r2SCAN run on K2CuNbSe4 in Fddd finished: density = 3.87 g/cm^3, ΔE vs. competing phases = 8 meV/atom, energy of cohesion = 3.87 eV/atom
r2SCAN run on HfNiSi in #189 finished: density = 10.16 g/cm^3, ΔE vs. competing phases = 74 meV/atom, energy of cohesion = 6.07 eV/atom, N(EF) = 0.46 per eV per atom
PBEsol run on LiF in Fm-3m, +1% uniaxial strain along [001] finished: density = 2.667 g/cm^3, nearest-neighbor distance averaged over all atoms = 1.998 Å, shortest Li–X distance (X in the first shell) = 1.998 Å, distance from lithium to the furthest atom in its first coordination sphere = 2.023 Å, average transverse strain = -0.258 %; vs measured: unstrained LiF (Fm-3m): density = 2.639 g/cm³ (single crystal, 298 K)
r2SCAN+D4 run on perchloric anhydride (Cl2O7) in #15 finished: density = 2.41 g/cm^3, ΔE vs. competing phases = 246 meV/atom
r2SCAN run on Ag2CuF6 in #14 finished: density = 5.37 g/cm^3, energy of cohesion = 3.13 eV/atom, N(EF) = 0.36 per eV per atom
r2SCAN+rVV10 run on LaNiBN in P4/nmm finished: density = 7.18 g/cm^3, ΔE vs. competing phases = -2 meV/atom, energy of cohesion = 6.14 eV/atom, N(EF) = 0.43 per eV per atom
r2SCAN+rVV10 run on CdSbAsO6 in #149 finished: density = 6.32 g/cm^3, ΔE vs. competing phases = 20 meV/atom, energy of cohesion = 4.22 eV/atom
r2SCAN run on Na3AuS2 in #167 finished: density = 3.95 g/cm^3, energy of cohesion = 3.16 eV/atom